With hybrid DFT (HSE06), we obtain for monoclinic VSnF4 (space group #15) a maximum absolute local magnetic moment on V (atomic-sphere integration) of 2.26 Bohr magnetons.
With hybrid DFT (HSE06), we obtain for triclinic Li3Fe2P2O8F2 (space group #2) a maximum absolute local magnetic moment on Fe (atomic-sphere integration) of 4.08 Bohr magnetons.
With hybrid DFT (HSE06), we obtain for tetragonal NbMnO4 (space group #119) a maximum absolute local magnetic moment on Mn (atomic-sphere integration) of 3.44 Bohr magnetons.
Calculations on triclinic CrVP2O8 (space group #1) with hybrid DFT (HSE06) yield a maximum absolute local magnetic moment on Cr (atomic-sphere integration) of 2.53 Bohr magnetons and a maximum absolute local magnetic moment on V (atomic-sphere integration) of 1.49 Bohr magnetons.
With hybrid DFT (HSE06), we obtain for triclinic MoHgCl6 (space group #2) a maximum absolute local magnetic moment on Mo (atomic-sphere integration) of 1.36 Bohr magnetons.
Calculations on SrAgGe2O6 (space group C2/c) with hybrid DFT (HSE06) yield a maximum absolute local magnetic moment on Ag (atomic-sphere integration) of 0.47 Bohr magnetons and a maximum absolute local magnetic moment on O (atomic-sphere integration) of 0.12 Bohr magnetons.
With hybrid DFT (HSE06), we obtain for triclinic TiBe2CsF8 (space group #2) a maximum absolute local magnetic moment on Ti (atomic-sphere integration) of 0.73 Bohr magnetons.
Calculations on KFePaO5 (space group C2/c) with hybrid DFT (HSE06) yield a maximum absolute local magnetic moment on Fe (atomic-sphere integration) of 3.13 Bohr magnetons.
With hybrid DFT (HSE06), we obtain for monoclinic Co(NO3)2·2H2O (space group #14) a maximum absolute local magnetic moment on Co (atomic-sphere integration) of 2.63 Bohr magnetons.
With hybrid DFT (HSE06), we obtain for Ac3MnGa2O9 (space group C2/m) a maximum absolute local magnetic moment on Mn (atomic-sphere integration) of 3.30 Bohr magnetons.
Calculations on cubic CrTl2I6 (space group #225) with hybrid DFT (HSE06) yield a maximum absolute local magnetic moment on Cr (atomic-sphere integration) of 3.10 Bohr magnetons.
With hybrid DFT (HSE06), we obtain for hexagonal KFeH2P2O6 (space group #186) a maximum absolute local magnetic moment on Fe (atomic-sphere integration) of 4.13 Bohr magnetons.